{"formula": "interface between CaPt and a-HfO2", "xc": "r2SCAN", "remark": "a learned potential made the glass", "vacuum work function of the separated metal slab [eV]": 2.617, "rigid work of separation [J/m^2]": 2.386}
{"formula": "interface between crystalline Mo3ZrC4 and a-Al2O3, interfacial oxygen 4.5 nm⁻²", "xc": "r2SCAN", "remark": "a learned potential made the glass", "vacuum work function of the separated metal slab [eV]": 5.114}
{"formula": "interface between CoSi and a-ZrO2", "xc": "r2SCAN", "remark": "a learned potential made the glass", "vacuum work function of the separated metal slab [eV]": 4.570, "rigid work of separation [J/m^2]": 1.494}
{"formula": "interface between crystalline Al3W and a-ZrO2, interfacial oxygen 4.5 nm⁻²", "xc": "r2SCAN", "remark": "a learned potential made the glass", "vacuum work function of the separated metal slab [eV]": 4.295, "rigid work of separation [J/m^2]": 2.632}
{"formula": "crystalline W3Os on amorphous HfO2 with 2 O/nm² between them", "xc": "r2SCAN", "remark": "a learned potential made the glass", "vacuum work function of the separated metal slab [eV]": 5.080, "rigid work of separation [J/m^2]": 3.530}
{"formula": "interface between crystalline Ti3TaN4 and a-HfO2", "xc": "r2SCAN", "remark": "a learned potential made the glass", "vacuum work function of the separated metal slab [eV]": 2.752, "rigid work of separation [J/m^2]": 1.908}
{"formula": "interface between HfW and a-HfO2", "xc": "r2SCAN", "remark": "a learned potential made the glass", "vacuum work function of the separated metal slab [eV]": 3.56, "rigid work of separation [J/m^2]": 3.55}
{"formula": "interface between largely disordered BaIr and a-HfO2, interfacial oxygen 4.5 nm⁻²", "xc": "r2SCAN", "remark": "a learned potential made the glass", "vacuum work function of the separated metal slab [eV]": 2.608}
{"formula": "GaLu on amorphous Al2O3", "xc": "r2SCAN", "remark": "a learned potential made the glass", "vacuum work function of the separated metal slab [eV]": 3.089, "rigid work of separation [J/m^2]": 2.437}
{"formula": "interface between IrMo and a-HfO2", "xc": "r2SCAN", "remark": "a learned potential made the glass", "vacuum work function of the separated metal slab [eV]": 4.252, "rigid work of separation [J/m^2]": 2.703}
{"formula": "NiSi3 on amorphous HfSiO4", "xc": "r2SCAN", "remark": "a learned potential made the glass", "vacuum work function of the separated metal slab [eV]": 4.74, "rigid work of separation [J/m^2]": 0.931}
{"formula": "Lu3Ti on amorphous ZrO2", "xc": "r2SCAN", "remark": "a learned potential made the glass", "vacuum work function of the separated metal slab [eV]": 3.187, "rigid work of separation [J/m^2]": 4.862}
{"formula": "interface between crystalline PtRu and a-HfO2, interfacial oxygen 7 nm⁻²", "xc": "r2SCAN", "remark": "a learned potential made the glass", "vacuum work function of the separated metal slab [eV]": 6.393, "rigid work of separation [J/m^2]": 1.824}